Crystal; Symmetry; Functional; Result
zinc nitride; R3̄c, no. 167; PET-OMat-S (machine-learned potential); "cell volume (hexagonal axes) 351.9 Å³; number of atoms in the cell 30; volume per atom 11.73 Å³"
Mo₃NbSSe₇; Pm, no. 6; r²SCAN+D3(BJ); "cell volume 245.7 Å³; number of formula units Z 1"
Na2AcF5; Cmcm; PBE0; cell volume (32 atoms) 497.3 Å³
Ca₂O₆SbY; P2₁/c, no. 14; DFT-r2SCAN; cell volume (Z = 2) 261.6 Å³